DFT results

Calculations on Im-3m Li(110) on top of Pm-3m MgPd(110), coincidence cell 2 with r2SCAN+rVV10 yield a work of interfacial separation of 1.61 J/m^2, a minimum distance across the interface d_min of 2.51 Å and a work function of the film minus that of the substrate of -0.913 eV.
Calculations on Cmcm KCuO2(110) on top of C2/c Bi2Se3O10(110) with r2SCAN+rVV10 yield a work of interfacial separation of 0.40 J/m^2, a minimum distance across the interface d_min of 1.81 Å and an interface dipole of -1.82 eV.
Calculations on Ag(001)/Ta-ended CuAl2-structured Ta2B(001) with r2SCAN+rVV10 yield a work of separation (WoS) of 3.36 J/m^2, a min(W_sep, 2γ_metal) of 2.59 J/m^2, a contact angle of 0 deg and an interface distance d_int of 2.41 Å.
With r2SCAN+rVV10, we obtain for NiAl(110)/Al2O3(11−20) (corundum type) (remark: this method failed a lab check: a work of adhesion's change between two substrates) a work of separation (WoS) of 1.42 J/m^2, a min(W_sep, 2γ_metal) of 1.42 J/m^2 and a contact angle of 107 deg.
With r2SCAN+rVV10, we obtain for I41md NbP(101) on C2/m AlNbO4(110) (remark: this method failed a lab check: work of separation) a work of interfacial separation of 1.57 J/m^2.
With r2SCAN+rVV10, we obtain for P-4m2 AlInP2(112) [zincblende (110)] on top of P-3m1 SrZn2As2(10-11) a work of interfacial separation of 0.67 J/m^2, a minimum distance across the interface d_min of 2.36 Å and an interface dipole of 1.11 eV.
Calculations on Fm-3m NaCl(110) on top of P6_3/mmc CuAlO2(10-10), coincidence cell 2 with r2SCAN+rVV10 yield a work of interfacial separation of 0.379 J/m^2, a minimum distance across the interface d_min of 2.43 Å and an interface dipole of -1.38 eV.
Calculations on Pd(001)/rhombohedral oxyfluoride-structured YOF(0001) with r2SCAN+rVV10 (remark: this method failed a lab check: a work of adhesion's change between two substrates) yield a work of separation (WoS) of 0.610 J/m^2, a min(W_sep, 2γ_metal) of 0.608 J/m^2 and a contact angle of 135 deg.
Calculations on Ni(001)/TaN-ended TaN(10−11) (tungsten carbide type) with r2SCAN+rVV10 yield a work of separation (WoS) of 4.04 J/m^2, a min(W_sep, 2γ_metal) of 4.04 J/m^2, a contact angle of 67 deg and an interface distance d_int of 1.86 Å.
Calculations on I4_1/amd Sn(110) on top of P6_3/mmc Nb2GaC(0001) with r2SCAN+rVV10 yield a work of interfacial separation of 3.23 J/m^2, a minimum distance across the interface d_min of 2.87 Å and a work function of the film minus that of the substrate of -0.256 eV.
With r2SCAN+rVV10, we obtain for Pm-3m LiTl(110) on top of Fm-3m Cu(100), coincidence cell 4 a work of interfacial separation of 2.09 J/m^2, a minimum distance across the interface d_min of 2.60 Å and a work function of the film minus that of the substrate of -0.992 eV.
With r2SCAN+rVV10, we obtain for Fddd TiGe2(010) on top of Fm-3m PtIn2(111) a work of interfacial separation of 1.58 J/m^2, a minimum distance across the interface d_min of 2.49 Å and a work function of the film minus that of the substrate of 0.34 eV.
Calculations on P-4m2 InGaAs2(100) [zincblende (110)] on top of Fm-3m MgO(100), coincidence cell 2 with r2SCAN+rVV10 yield a work of interfacial separation of 0.339 J/m^2, a minimum distance across the interface d_min of 2.93 Å and an interface dipole of 0.272 eV.
Calculations on I4/mmm Bi2O2Se(101) on top of P-6m2 GaSe(0001) with r2SCAN+rVV10 yield a work of interfacial separation of 0.266 J/m^2, a minimum distance across the interface d_min of 3.37 Å and an interface dipole of -0.0134 eV.
Calculations on I41/amd ZrSiO4(100) on Fm-3m PbS(110) with r2SCAN+rVV10 yield a work of interfacial separation of 0.890 J/m^2, a minimum distance across the interface d_min of 2.30 Å and an interface dipole of 0.943 eV.
With r2SCAN+rVV10, we obtain for Pnma Sb2S3(100) on top of P4/nmm BiOCl(001) a work of interfacial separation of 0.218 J/m^2, a minimum distance across the interface d_min of 3.34 Å and an interface dipole of -0.0249 eV.
Calculations on I4/mmm TiAl3(101) on F-43m InSb(110) with r2SCAN+rVV10 (remark: this method failed a lab check: work of separation) yield a work of interfacial separation of 1.70 J/m^2.
Calculations on P6_3mc GaN(10-10) on top of R-3c AlF3(01-12) with r2SCAN+rVV10 yield a work of interfacial separation of 0.990 J/m^2, a minimum distance across the interface d_min of 1.89 Å and an interface dipole of -1.80 eV.
With r2SCAN+rVV10, we obtain for Fm-3m NdTe(100) on P21/c La2Si2O7(001) (remark: this method failed a lab check: work of separation) a work of interfacial separation of 0.990 J/m^2.
With r2SCAN+rVV10, we obtain for P6_3/mmc GaS(0001) on top of P2_1/c NdCuS2(001) a work of interfacial separation of 0.248 J/m^2, a minimum distance across the interface d_min of 3.16 Å and an interface dipole of -0.125 eV.
Calculations on Pm-3m ScAl3(100) on top of Fm-3m LiF(100) with r2SCAN+rVV10 (remark: this method failed a lab check: work of separation) yield a work of interfacial separation of 0.581 J/m^2.
With r2SCAN+rVV10, we obtain for Fm-3m LiCl(100) on top of P-3m1 La2O2S(01-11) a work of interfacial separation of 0.451 J/m^2, a minimum distance across the interface d_min of 1.89 Å and an interface dipole of 0.605 eV.
Calculations on Ni(001)/B-type pentoxide-structured Ta2O5(100) with r2SCAN+rVV10 (remark: this method failed a lab check: a work of adhesion's change between two substrates) yield a work of separation (WoS) of 1.43 J/m^2, a min(W_sep, 2γ_metal) of 1.43 J/m^2 and a contact angle of 121 deg.
With r2SCAN+rVV10, we obtain for I41/a CaMoO4(101) on R-3 TiNb3O6(11-20) a work of interfacial separation of 0.70 J/m^2, a minimum distance across the interface d_min of 2.18 Å and an interface dipole of -0.70 eV.